DFT results

DFT-r2SCAN run on Al4CuPtSc2 (No. 38) finished: mean Bader basin volume (Sc) = 11.7 Å³, mean Bader basin volume (Pt) = 35.3 Å³, mean Bader basin volume (Cu) = 25.4 Å³, mean Bader basin volume (Al) = 12.5 Å³
DFT-r2SCAN run on InWZr2 (No. 123) finished: mean Bader basin volume (Zr) = 15.6 Å³, mean Bader basin volume (W) = 25.1 Å³, mean Bader basin volume (In) = 25.7 Å³
DFT-r2SCAN run on FePd5Zn2 (No. 55) finished: mean Bader basin volume (Fe) = 10.4 Å³, mean Bader basin volume (Pd) = 16.3 Å³, mean Bader basin volume (Zn) = 11.1 Å³
r2SCAN+rVV10 run on Tl3NpS3 (P21/m) finished: mean Bader basin volume (Tl) = 33.7 Å³, mean Bader basin volume (Np) = 20.4 Å³, mean Bader basin volume (S) = 27.2 Å³
r2SCAN+rVV10 run on CaCl4KRb (No. 107) finished: mean Bader basin volume (Rb) = 29.8 Å³, mean Bader basin volume (K) = 24.1 Å³, mean Bader basin volume (Ca) = 12.2 Å³, mean Bader basin volume (Cl) = 36.8 Å³
DFT-r2SCAN run on CoNi2Rh (No. 40) finished: mean Bader basin volume (Co) = 10.3 Å³, mean Bader basin volume (Ni) = 10.6 Å³, mean Bader basin volume (Rh) = 14.7 Å³
DFT-r2SCAN run on CuGa2La (No. 65) finished: mean Bader basin volume (La) = 22.9 Å³, mean Bader basin volume (Cu) = 16.4 Å³, mean Bader basin volume (Ga) = 21.1 Å³
DFT-r2SCAN run on C3Ti2Zr2 (No. 12) finished: mean Bader basin volume (Zr) = 14.0 Å³, mean Bader basin volume (Ti) = 11.1 Å³, mean Bader basin volume (C) = 14.5 Å³
DFT-r2SCAN run on CsCd13 (Fm-3c) finished: mean Bader basin volume (Cs) = 35.2 Å³, mean Bader basin volume (Cd) = 23.3 Å³
r2SCAN+rVV10 run on C15H7F3N2OS (P-1) finished: mean Bader basin volume (C) = 10.0 Å³, mean Bader basin volume (H) = 6.2 Å³, mean Bader basin volume (O) = 14.0 Å³, mean Bader basin volume (N) = 22.2 Å³, mean Bader basin volume (S) = 25.6 Å³, mean Bader basin volume (F) = 15.5 Å³
r2SCAN+rVV10 run on BaBi2Cu (No. 63) finished: mean Bader basin volume (Ba) = 28.9 Å³, mean Bader basin volume (Cu) = 18.0 Å³, mean Bader basin volume (Bi) = 36.3 Å³
DFT-r2SCAN run on Co2TeY5 (No. 140) finished: mean Bader basin volume (Y) = 19.6 Å³, mean Bader basin volume (Co) = 29.8 Å³, mean Bader basin volume (Te) = 40.2 Å³
DFT-r2SCAN run on Co4Ni8Pt (No. 12) finished: mean Bader basin volume (Co) = 10.4 Å³, mean Bader basin volume (Ni) = 10.7 Å³, mean Bader basin volume (Pt) = 16.5 Å³
DFT-r2SCAN run on CoGaMnPd (No. 216) finished: mean Bader basin volume (Mn) = 10.7 Å³, mean Bader basin volume (Co) = 12.7 Å³, mean Bader basin volume (Pd) = 17.2 Å³, mean Bader basin volume (Ga) = 12.4 Å³
DFT-r2SCAN run on GeIr3Mg2 (No. 166) finished: mean Bader basin volume (Mg) = 5.8 Å³, mean Bader basin volume (Ir) = 23.7 Å³, mean Bader basin volume (Ge) = 13.6 Å³
DFT-r2SCAN run on Y3Pd2Au (P21/m) finished: mean Bader basin volume (Y) = 16.3 Å³, mean Bader basin volume (Pd) = 28.5 Å³, mean Bader basin volume (Au) = 31.1 Å³
DFT-r2SCAN run on AgNa5S3 (No. 15) finished: mean Bader basin volume (Na) = 9.8 Å³, mean Bader basin volume (Ag) = 26.7 Å³, mean Bader basin volume (S) = 41.1 Å³
r2SCAN+rVV10 run on Ba2Bi3Sn (No. 62) finished: mean Bader basin volume (Ba) = 30.3 Å³, mean Bader basin volume (Sn) = 30.7 Å³, mean Bader basin volume (Bi) = 43.5 Å³
DFT-r2SCAN run on Sc4PdZn2Al (R-3m) finished: mean Bader basin volume (Sc) = 12.0 Å³, mean Bader basin volume (Pd) = 28.4 Å³, mean Bader basin volume (Zn) = 23.0 Å³, mean Bader basin volume (Al) = 26.1 Å³
DFT-r2SCAN run on FeMn3V4 (No. 47) finished: mean Bader basin volume (V) = 11.6 Å³, mean Bader basin volume (Mn) = 14.9 Å³, mean Bader basin volume (Fe) = 15.3 Å³
r2SCAN+rVV10 run on Cl4F2Rb2Zr (No. 12) finished: mean Bader basin volume (Rb) = 26.6 Å³, mean Bader basin volume (Zr) = 10.9 Å³, mean Bader basin volume (Cl) = 30.8 Å³, mean Bader basin volume (F) = 17.2 Å³
DFT-r2SCAN run on Ho2LaO7Ta (No. 63) finished: mean Bader basin volume (La) = 17.9 Å³, mean Bader basin volume (Ho) = 13.0 Å³, mean Bader basin volume (Ta) = 9.0 Å³, mean Bader basin volume (O) = 13.8 Å³
DFT-r2SCAN run on D022 NbAl3 (I4/mmm) finished: mean Bader basin volume (Nb) = 20.9 Å³, mean Bader basin volume (Al) = 14.1 Å³
r2SCAN+U run on Ni2O5Tl2 (No. 123) finished: mean Bader basin volume (Tl) = 17.6 Å³, mean Bader basin volume (Ni) = 8.7 Å³, mean Bader basin volume (O) = 11.3 Å³